Simulation summary

DFT (r2SCAN) run on monoclinic Ni2ZnAs (space group P21/c) finished: N(EF) = 0.39 per eV per atom
DFT (r2SCAN) run on hexagonal TmRu2 (space group P63/mmc) finished: absorption cross section per particle volume (C_abs/V) for a small sphere immersed in water, 400 to 700 nm = 10 μm²/μm³, absorption cross section per particle volume (C_abs/V) for a small sphere immersed in water, 700 to 1350 nm = 3.3 μm²/μm³
DFT (r2SCAN) run on tetragonal NbCrIr2 (space group P4/mmm) finished: Néel temperature = 392 K, molecular-field ordering temperature = 594 K, spin-wave velocity vsw (maximum) = 57 km s⁻¹
hybrid DFT (HSE06) run on monoclinic BaWO4 (space group C2/c), cadmium-for-tungsten substitution, 1-in-4 replacement (remark: doubtful: it includes the strain energy of another functional's geometry) finished: substitution energy = 12.6 eV
DFT (r2SCAN) run on triclinic Al2V2O7 (space group P-1), without spin polarization finished: formation enthalpy = -2.9 eV per atom
r2SCAN+rVV10 run on GeSb4Te6S (space group P-3m1) finished: in-plane (ab) hole effective mass = 0.10 mₑ, mh* along c = 0.35 mₑ
r2SCAN+rVV10 shifted to the HSE06 gap run on triclinic C16H19ClFN (space group P-1) finished: direct-transition absorption onset at α = 1 × 10⁴ cm⁻¹ = 5.13 eV, theoretical energy difference ΔE (absorption onset minus band gap) = 0.03 eV, direct-transition absorption onset at α = 10 × 10⁴ cm⁻¹ = 5.41 eV, linear absorption coefficient (direct transitions, 589 nm) = 0.00 per μm, photovoltaic efficiency limit of a 0.5 μm film from direct optical transitions = 0.0 %
r2SCAN+rVV10 with HSE06 band edges run on monoclinic Na3SiSe4 (space group P21/c), antimony-for-selenium substitution, 4e Wyckoff site, (x, y, z) = (0.48, 0.15, 0.22) finished: emission bandwidth at 300 K for hole capture by a center of charge -1 = 0.39 eV
an estimate of Ce³⁺'s light (r2SCAN+U ΔSCF and a learned potential's force constants, scaled to measurement) run on LiSr2Mg2AlN4 (space group P1) finished: predicted energy of the 5d–4f luminescence of Ce³⁺ = 1.47 eV
DFT (r2SCAN) run on rhombohedral Cs2NaSbF6 (space group R-3m) finished: electron effective mass = 3.40 mₑ
Boltzmann equation in PET-MAD, on a structure that the potential relaxed and DFT didn't run on tetragonal K2MgV2O7 (space group P-421m), temperature: 300 finished: relative coherence contribution to the lattice thermal conductivity at 300 K (BTE, machine-learned potential) = 45.13 %, four-phonon scattering rate normalized to the total rate for heat-carrying phonons at 300 K (BTE with MLP force constants) = 20.4 %, κ-weighted median phonon MFP (MLIP, BTE, 300 K) = 1.9 nm, κL along a at 300 K (MLIP, BTE) = 1.26 W/m·K, MLIP-based phonon thermal conductivity in the b direction at 300 K from Boltzmann transport theory = 1.26 W/m·K, κph ∥ c (300 K, BTE, ML potential) = 0.56 W/m·K
DFT (r2SCAN) run on ThFe2Ge2 (space group I4/mmm) finished: near-Fermi-level density of states (DOS, window half-width ≈ 0.4 eV) = 0.694 states/eV per atom